DFT results

InWO4 (331) surface (space group Cmmm), outermost layer O, subsurface InWO2 by r2SCAN+U => sphere-integrated magnetic moment of the topmost tungsten atoms 0.00 μ_B
BiIrO4 (space group P21/c), (001) surface, ending in O over Bi by r2SCAN => sphere-integrated magnetic moment of the topmost iridium atoms 0.52 μ_B
FeRh4Ge2 (01-12) surface (space group R-3m), outermost layer a half-occupied layer of Fe, subsurface 2 Rh by r2SCAN => sphere-integrated magnetic moment of the topmost iron atoms 3.36 μ_B, sphere-integrated magnetic moment of the topmost rhodium atoms 0.35 μ_B
delafossite KCeS2 (10-14) surface, outermost layer S, subsurface KCe by r2SCAN+rVV10 => sphere-integrated magnetic moment of the topmost cerium atoms 0.99 μ_B
Fe3B2 (100) surface (space group P4/mbm), outermost layer Fe, subsurface B by r2SCAN => sphere-integrated magnetic moment of the topmost iron atoms 2.34 μ_B
Sr2RhF8 (010) surface (space group C2/m), outermost layer 2 F, subsurface Sr2RhF4 by r2SCAN => sphere-integrated magnetic moment of the topmost rhodium atoms 0.58 μ_B
β-K2SO4-type Rb2CoCl4 (001) surface, outermost layer Rb, subsurface 2 Cl, pattern: 1 of 2 that end so by r2SCAN+U+rVV10 => sphere-integrated magnetic moment of the topmost cobalt atoms 2.56 μ_B
NbMn2 (10-11) surface (space group P63/mmc), outermost layer a half-occupied layer of Mn, subsurface 2 Mn by r2SCAN => sphere-integrated magnetic moment of the topmost manganese atoms 4.07 μ_B
UFe3B2 (0001) surface (space group P6/mmm), outermost layer a half-occupied layer of Fe, subsurface UB2 by r2SCAN => sphere-integrated magnetic moment of the topmost uranium atoms 1.24 μ_B
Co4Al3Si (100) surface (space group P4/mmm), outermost layer a half-occupied layer of Co, subsurface Al3Si by r2SCAN => sphere-integrated magnetic moment of the topmost cobalt atoms 1.27 μ_B
CaLa5In3 (10-11) surface (space group P-62m), outermost layer a half-occupied layer of LaIn, subsurface La and La by r2SCAN => sphere-integrated magnetic moment of the topmost lanthanum atoms 0.10 μ_B
Ba3Mn2IrO9 (space group R-3m), (10-11) surface, ending in half a plane of BaO over Ba by r2SCAN => sphere-integrated magnetic moment of the topmost iridium atoms 0.58 μ_B